DFT results

Crystal; Symmetry; Case; Theory; Isochoric heat capacity at 298 K from r2SCAN harmonic lattice dynamics [J/(mol K)]
Ba3Pt8Tl; R3m; element: Tl; r²SCAN, harmonic, at constant volume; 293